With DFT (r2SCAN), we obtain for KHgF6 (space group P-1, #2) a net moment of 0.00 μB/formula unit.
With r2SCAN+rVV10, we obtain for Cs3CuCl5 (space group P-1) (remark: the magnetic order is undecided) a net moment of 1.00 μB/formula unit.